Computed values

olivine-type S₄Tm₂Zn by r2SCAN -> electrons per atom (filled shells, Tm 5d) 1.7, electrons per atom (filled shells, Zn 3d) 10, band centre from the valence band top (filled shells, Zn 3d) -5.98 eV, electrons per atom (filled shells, S 3p) 4.9, band centre from the valence band top (filled shells, S 3p) -1.93 eV